In3Y2SbTe6 in Cm; optB88-vdW (remark: doubtful: it includes the strain energy of another functional's geometry); ΔH_mix relative to InYTe2 (R3m) and InSbTe2 (R3m) 7.447 meV atom⁻¹